Computed values

CaIr$_2$Al$_3$ (P4/mmm) by HSE06 => volume of the conventional unit cell 98.24 Å³, number of atoms in the cell 6, volume per atom 16.37 Å³
SnWO$_5$ (Cm) by PET-OMat-S (machine-learned potential) => unit cell volume 558.5 Å³, number of atoms in the cell 42, volume per atom 13.30 Å³
YMnW$_2$O$_8$ (Pc) by r2SCAN+U => unit cell volume 291.1 Å³, number of formula units Z 2
SmPdZn (P-62m) by r2SCAN => unit cell volume (9 atoms) 182.2 Å³
LaScSe$_3$ (Pnma) by mBEEF => conventional cell volume 526.4 Å³, number of formula units Z 4, volume per atom 26.32 Å³
CoGaGe$_2$ (I4/mmm) by r2SCAN => conventional cell volume (Z = 2) 133.1 Å³
ZrOS (P213) by LDA => unit-cell volume 179.2 Å³, number of atoms in the cell 12
gamma-CuTi-type ZrAg by r2SCAN+SOC => cell volume V 79.98 Å³, number of formula units Z 2
HfCu$_3$ (Pm$\bar{3}$m) by r2SCAN => volume of the conventional unit cell (4 atoms) 57.60 Å³
Ta$_3$VFe$_2$ (P4/mmm) by r2SCAN => cell volume V 88.80 Å³, number of formula units Z 1
LiB$_6$C (Cmce) by r2SCAN => conventional cell volume (64 atoms) 439.0 Å³
Ti$_4$AlN$_2$S (P$\bar{6}$m2) by PBEsol => cell volume 98.88 Å³, number of formula units Z 1, volume per atom 12.36 Å³
iron trigallide (P4$_2$/mnm) by PBEsol => volume of the conventional unit cell 246.4 Å³, number of atoms in the cell 16, volume per atom 15.40 Å³
MnCrO4 (P21/c) by r2SCAN => unit cell volume (Z = 2) 111.4 Å³
wurtzite MgO (P63mc) by PET-MAD-S 1.6 (machine-learned potential) => unit cell volume (4 atoms) 47.17 Å³
SrIr$_2$As$_2$ (I4/mmm) by PBE => volume of the unit cell 205.0 Å³, number of atoms in the cell 10, volume per atom 20.50 Å³
K$_2$Pd$_2$In (P4/nmm) by r2SCAN => volume of the unit cell (Z = 6) 1188 Å³
La$_3$Ir$_2$B$_2$N$_3$ (I4/mmm) by r2SCAN => conventional cell volume 302.6 Å³, number of atoms in the cell 20
Ta$_2$FeNiSn$_2$ (I$\bar{4}$2d) by r2SCAN => cell volume V 419.8 Å³, number of atoms in the cell 24
MoW$_2$O$_9$ (Cmmm) by PBEsol => unit cell volume (24 atoms) 358.5 Å³, volume per atom 14.94 Å³
ZrMo (P4/nmm) by PBEsol => unit cell volume 73.29 Å³, number of formula units Z 2
InAlAsSb (P3m1) by LDA => unit cell volume 111.3 Å³, number of formula units Z 1, volume per atom 27.81 Å³
Rh2Pt4In5Sn3 (Pm) by PBEsol => unit-cell volume (14 atoms) 287.3 Å³
SnSiO4 (Cc) by r2SCAN => volume of the unit cell 391.3 Å³, number of atoms in the cell 24
Cs2FeIF6 (P4/m) by r2SCAN+U => conventional cell volume 215.8 Å³, number of formula units Z 1
Ag2BeI2Br2 (Fmm2) by GFN1-xTB (tight binding) => unit cell volume (Z = 4) 925.4 Å³
TaVNi6 (Cmmm) by SCAN+rVV10 => unit-cell volume (16 atoms) 180.0 Å³
ScZrRuRh (P4mm) by PBEsol => unit cell volume (4 atoms) 66.30 Å³, volume per atom 16.57 Å³
Ca$_2$ThTe$_3$S (Amm2) by r2SCAN => volume of the conventional unit cell 488.2 Å³, number of formula units Z 2, volume per atom 34.87 Å³
Sr$_2$MnPaS$_6$ (P2$_1$/c) by r2SCAN => conventional cell volume 474.4 Å³, number of atoms in the cell 20, volume per atom 23.72 Å³
BaCa$_3$O$_4$ (Cmmm) by PBEsol => conventional cell volume 247.1 Å³, number of formula units Z 2
La$_{11}$YIn$_{20}$O$_{48}$ (F222) by HSE06 => volume of the conventional unit cell (320 atoms) 4723 Å³, volume per atom 14.76 Å³